Calculated properties

SrGa3(BO3)4 [R32] | DFT (r2SCAN) | net magnetic moment per f.u. 1.0 Bohr magnetons
t-barium tin tetrafluoride | r2SCAN+U | total spin moment 0.00 μB per formula unit
CaLu2O4 [Fd-3m] | DFT-PBEsol | magnetic moment 0.00 μB/formula unit
TaTiPd4Zn2 [Cmmm] | DFT (LDA) | net moment per formula unit 0.31 μB
AgGa4As3Se2 [I-4m2] | r2SCAN+rVV10 | net moment per formula unit 0.00 μB
CsCr3Te3 [P63/m] | DFT-PBE | magnetic moment 0.00 μB per formula unit
HfZrN [P3m1] | DFT (r2SCAN) | total magnetic moment 0.21 μB per formula unit
K2Mo3Se4 [Pm-3m] | DFT (r2SCAN) | net magnetic moment per f.u. 0.00 Bohr magnetons
KNaBi2S4 [C2/m] | DFT (r2SCAN) | net magnetic moment 0.00 μB per formula unit
GdAl2 [Fd-3m] | optB88-vdW | magnetic moment per formula unit 7.35 μB
Na2VTeO6 [R3] | PBE+U | magnetic moment 0.00 μB/formula unit
NHCl4 [P-1] | r2SCAN+D4 | total spin moment 0.00 μB per formula unit